Calculated properties

P1 Pd2 in Fm-3m was studied in r2SCAN, where its minimum optical phonon frequency ω_min at the Γ point (imaginary modes negative) equals 155.0 cm⁻¹, its mean linear thermal expansivity at 300 K equals 13.84 ppm/K, its overall Grueneisen parameter (T = 300 K) equals 2.711, its heat capacity at constant pressure (300 K) equals 74.37 J/(mol K) and its S_298.15 equals 108.90 J/(mol K).
Ni1 O6 Pt2 Zn1 in Cmmm was studied in r²SCAN+U, where its vibrational entropy S_vib at T = 50 K equals 11 J/(mol K), its vibrational entropy S_vib at T = 100 K equals 41 J/(mol K), its vibrational entropy S_vib at T = 200 K equals 110 J/(mol K), its vibrational entropy S_vib at T = 298 K equals 173 J/(mol K), its vibrational entropy S_vib at T = 600 K equals 317 J/(mol K) and its vibrational entropy S_vib at T = 1000 K equals 437 J/(mol K).
Within r2SCAN, Ir1 Ti2 Zn5 in Pbam is found to have an energy above the convex hull of 66 meV per atom, a cohesive energy E_c of 3.30 eV atom⁻¹, a density of states at the Fermi level of 0.50 per eV per atom, a Sommerfeld constant without mass enhancement of 9.36 mJ/(mol K²), a mass density of 8.81 g/cm3 and an energy of formation including the spin-orbit interaction of -0.316 eV atom⁻¹.
Within r2SCAN, YPd6Zn5 in Cmmm is found to have an energy above the convex hull of 48 meV per atom, a cohesive energy E_c of 3.63 eV atom⁻¹, a density of states at the Fermi level of 0.28 per eV per atom, a Sommerfeld constant without mass enhancement of 8.0 mJ/(mol K²) and a mass density of 9.66 g/cm3.
Within r2SCAN, YPaPu2N4 in P2/m is found to have an energy above the convex hull of 0.0 meV per atom, a cohesive energy E_c of 6.29 eV atom⁻¹, a density of states at the Fermi level of 0.17 per eV per atom, a Sommerfeld constant without mass enhancement of 3.20 mJ/(mol K²), a mass density of 11.77 g/cm3 and an energy of formation including the spin-orbit interaction of -1.781 eV atom⁻¹.
Within r²SCAN+U, Rb3UF7 in Cm is found to have a heat capacity C_v at 50 K of 94 J/(mol K), a heat capacity C_v at 100 K of 166 J/(mol K), a heat capacity C_v at 200 K of 231 J/(mol K), a heat capacity C_v at 298 K of 252 J/(mol K), a heat capacity C_v at 600 K of 268 J/(mol K) and a heat capacity C_v at 1000 K of 272 J/(mol K).
B1 Co3 in Pnma was studied in PBEsol+DMFT, where its linear specific heat coefficient γ equals 41.12 mJ/(mol K²). Experimentally, B1 Co3 (Pnma) has a Sommerfeld coefficient of 21.148 mJ/(mol K²).
Within r2SCAN, Al2 Pd4 Sr3 in C2/m is found to have an energy above the convex hull of 8 meV per atom, a cohesive energy E_c of 3.95 eV atom⁻¹, a density of states at the Fermi level of 0.45 per eV per atom, a Sommerfeld constant without mass enhancement of 9.63 mJ/(mol K²) and a mass density of 5.82 g/cm3.
Within r2SCAN, Al2 Cu1 Mo1 in P4/mmm is found to have an energy above the convex hull of 54 meV per atom, a cohesive energy E_c of 4.44 eV atom⁻¹, a density of states at the Fermi level of 0.29 per eV per atom, a Sommerfeld constant without mass enhancement of 2.68 mJ/(mol K²) and a mass density of 6.35 g/cm3.
Within r2SCAN, In5 Ir1 La1 in P4/mmm is found to have a vibrational entropy S_vib at T = 50 K of 49.0 J/(mol K), a vibrational entropy S_vib at T = 100 K of 130.2 J/(mol K), a vibrational entropy S_vib at T = 200 K of 238.0 J/(mol K), a vibrational entropy S_vib at T = 298 K of 304.5 J/(mol K), a vibrational entropy S_vib at T = 600 K of 425.6 J/(mol K) and a vibrational entropy S_vib at T = 1000 K of 513.8 J/(mol K).
Within r2SCAN, Ag3 Pd12 Ti1 in P4/mmm is found to have an energy above the convex hull of 30 meV per atom, a cohesive energy E_c of 4.10 eV atom⁻¹, a density of states at the Fermi level of 0.98 per eV per atom, a Sommerfeld constant without mass enhancement of 37.0 mJ/(mol K²) and a mass density of 11.2 g/cm3.
Within r2SCAN, Mo5 Rh1 V6 in Immm is found to have an energy above the convex hull of 0.0 meV per atom, a cohesive energy E_c of 5.35 eV atom⁻¹, a density of states at the Fermi level of 0.54 per eV per atom, a Sommerfeld constant without mass enhancement of 15.4 mJ/(mol K²) and a mass density of 8.70 g/cm3.
Within r2SCAN, Zr6N in P-31m is found to have a vibrational entropy S_vib at T = 50 K of 18.2 J/(mol K), a vibrational entropy S_vib at T = 100 K of 70.7 J/(mol K), a vibrational entropy S_vib at T = 200 K of 158.2 J/(mol K), a vibrational entropy S_vib at T = 298 K of 219.8 J/(mol K), a vibrational entropy S_vib at T = 600 K of 336.0 J/(mol K) and a vibrational entropy S_vib at T = 1000 K of 423.5 J/(mol K).
Within r2SCAN, Ba3 O6 Rh1 Sc1 in R-3c is found to have a vibrational entropy S_vib at T = 50 K of 21 J/(mol K), a vibrational entropy S_vib at T = 100 K of 75 J/(mol K), a vibrational entropy S_vib at T = 200 K of 179 J/(mol K), a vibrational entropy S_vib at T = 298 K of 264 J/(mol K), a vibrational entropy S_vib at T = 600 K of 437 J/(mol K) and a vibrational entropy S_vib at T = 1000 K of 573 J/(mol K).
Within r²SCAN+rVV10, La5Sn2N2 in P4/mmm is found to have an energy above the convex hull of 43 meV per atom, a cohesive energy E_c of 5.37 eV atom⁻¹, a density of states at the Fermi level of 0.33 per eV per atom, a Sommerfeld constant without mass enhancement of 7.02 mJ/(mol K²), a mass density of 6.35 g/cm3 and an energy of formation including the spin-orbit interaction of -1.188 eV atom⁻¹.
Within PBEsol+DMFT, WCrNi6 in Pmm2 is found to have a linear specific heat coefficient γ of 35.176 mJ/(mol K²).